{"formula": "In4GaPAs4", "sg": "R3m", "case": "+4.5% biaxial strain in the (0001) plane", "xc": "DFT-PBEsol", "lowest optical phonon at the zone centre (negative if imaginary) [cm⁻¹]": 33.29}